DFT results

With LAK, we obtain for ZrS₂ [Fm3̄m] a median energy of the optical transitions of 3.866 eV.
Calculations on ZrGeO4 [I41/a] with PBEsol yield a median energy of the optical transitions of 8.402 eV.